DFT results

Q: What does r²SCAN give for RaBaCu₄As₄ (radium barium copper arsenide) (C2/m, No. 12)?
A: The cell volume V is 428.6 Å³ and the number of formula units Z is 2.